We ran r2SCAN on TiRh$_4$Zn$_2$Al in P4/mmm, #123 and found that its elastic tensor component C$_{11}$ is 349 GPa, its elastic tensor component C$_{12}$ is 124 GPa, its elastic tensor component C$_{13}$ is 157 GPa, its elastic tensor component C$_{33}$ is 318 GPa, its elastic tensor component C$_{44}$ is 109 GPa and its elastic tensor component C$_{66}$ is 91.1 GPa.
When Mg$_{14}$CoFeO$_{16}$ in P4/mmm, #123 is calculated with r2SCAN+U, the elastic tensor component C$_{11}$ is 300 GPa, the elastic tensor component C$_{12}$ is 102 GPa, the elastic tensor component C$_{13}$ is 101 GPa, the elastic tensor component C$_{33}$ is 315 GPa, the elastic tensor component C$_{44}$ is 138 GPa and the elastic tensor component C$_{66}$ is 139 GPa.
When Ni$_4$Cu$_2$Zn in C2/m, #12 is calculated with r2SCAN, the elastic tensor component C$_{11}$ is 289 GPa, the elastic tensor component C$_{12}$ is 165 GPa, the elastic tensor component C$_{13}$ is 114 GPa, the elastic tensor component C$_{22}$ is 243 GPa, the elastic tensor component C$_{23}$ is 157 GPa and the elastic tensor component C$_{33}$ is 287 GPa.
We ran r2SCAN on Y$_3$Ag$_2$Sn$_4$ in C2/m, #12 and found that its elastic tensor component C$_{11}$ is 90.4 GPa, its elastic tensor component C$_{12}$ is 71.7 GPa, its elastic tensor component C$_{13}$ is 37.7 GPa, its elastic tensor component C$_{22}$ is 130 GPa, its elastic tensor component C$_{23}$ is 37.4 GPa and its elastic tensor component C$_{33}$ is 151 GPa.
When La$_5$GaBi$_2$ in Pbam, #55 is calculated with r2SCAN+rVV10, the elastic tensor component C$_{11}$ is 62.1 GPa, the elastic tensor component C$_{12}$ is 28.0 GPa, the elastic tensor component C$_{13}$ is 38.6 GPa, the elastic tensor component C$_{22}$ is 68.7 GPa, the elastic tensor component C$_{23}$ is 36.2 GPa and the elastic tensor component C$_{33}$ is 71.8 GPa.
When Mg$_5$WIr$_6$ in Immm, #71 is calculated with r2SCAN, the elastic tensor component C$_{11}$ is 330 GPa, the elastic tensor component C$_{12}$ is 126 GPa, the elastic tensor component C$_{13}$ is 91.4 GPa, the elastic tensor component C$_{22}$ is 265 GPa, the elastic tensor component C$_{23}$ is 131 GPa and the elastic tensor component C$_{33}$ is 324 GPa.
When NaCrF4 in P21/c is calculated with r2SCAN+U, the elastic tensor component C$_{44}$ is 31.1 GPa, the elastic tensor component C$_{55}$ is 20.7 GPa, the elastic tensor component C$_{66}$ is 4.1 GPa, the elastic tensor component C$_{15}$ is 9.8 GPa, the elastic tensor component C$_{25}$ is 11.9 GPa and the elastic tensor component C$_{35}$ is -7.2 GPa.
We ran r2SCAN on Rh2TiS4 in C2/m and found that its elastic tensor component C$_{44}$ is 51.3 GPa, its elastic tensor component C$_{55}$ is 46.7 GPa, its elastic tensor component C$_{66}$ is 76.9 GPa, its elastic tensor component C$_{15}$ is -18.8 GPa, its elastic tensor component C$_{25}$ is -9.5 GPa and its elastic tensor component C$_{35}$ is -8.8 GPa.
When π-GdBO$_3$ in C2/c, #15 is calculated with r2SCAN, the elastic tensor component C$_{46}$ is 2.3 GPa.
We ran r2SCAN+rVV10 on BaPtBi$_2$ in Cmmm, #65 and found that its elastic tensor component C$_{11}$ is 113 GPa, its elastic tensor component C$_{12}$ is 25.8 GPa, its elastic tensor component C$_{13}$ is 20.2 GPa, its elastic tensor component C$_{22}$ is 69.9 GPa, its elastic tensor component C$_{23}$ is 53.8 GPa and its elastic tensor component C$_{33}$ is 127 GPa.
We ran r2SCAN on Y$_3$Au$_4$Al$_7$ in C2/m, #12 and found that its elastic tensor component C$_{44}$ is 74.1 GPa, its elastic tensor component C$_{55}$ is 52.2 GPa, its elastic tensor component C$_{66}$ is 59.1 GPa, its elastic tensor component C$_{15}$ is 0.0 GPa, its elastic tensor component C$_{25}$ is -7.2 GPa and its elastic tensor component C$_{35}$ is 1.6 GPa.
We ran r2SCAN+rVV10 on Nb$_4$SiTe$_4$ in Pbam, #55 and found that its elastic tensor component C$_{44}$ is 13.9 GPa, its elastic tensor component C$_{55}$ is 11.2 GPa and its elastic tensor component C$_{66}$ is 12.8 GPa.